ZnSc2N (Cmcm, orthorhombic) / r2SCAN / energy above the hull (EAH) 56 meV per atom / atomization energy per atom 4.82 eV/atom / density of states at the Fermi level 0.44 per eV per atom / γ_bare 4.12 mJ/(mol K²) / volumetric mass density 4.67 g cm⁻³
AlGaCuHf (Pmmm, orthorhombic) / PBEsol / minimum optical phonon frequency ω_min at the Γ point (imaginary modes negative) 105.1 1/cm / orientation-averaged linear thermal expansion coefficient α_L(300 K) 12.15 ppm/°C / overall Grueneisen parameter (T = 300 K) 1.845 / C_P(T = 300 K) 96.52 J/(mol K) / 298.15 K entropy 135.12 J/(mol K)
Nb2NiS4Se2 (C2/m, monoclinic), shear strain of +2.4% between the [001] and [010] directions / PBEsol+DMFT / Sommerfeld coefficient γ 4.608 mJ/(mol K²)
Sc11Y (P6/mmm, hexagonal) / r2SCAN / energy above the hull (EAH) 65 meV per atom / atomization energy per atom 3.97 eV/atom / density of states at the Fermi level 1.04 per eV per atom / γ_bare 29.4 mJ/(mol K²) / volumetric mass density 3.12 g cm⁻³